Compound	Symmetry	System	Functional	ρph(77 K) from Ziman's formula (r2SCAN, with any SOC correction) [μΩ·cm]
SnTi4C3	No. 194	-	the Boltzmann equation for a metal (r2SCAN, scaled by Ziman's formula, with PBEsol's spin-orbit correction)	1.45
Ru2Hf3	No. 139	spin-orbit: if heavy	the Boltzmann equation for a metal (r2SCAN, scaled by Ziman's formula, with PBEsol's spin-orbit correction)	3.26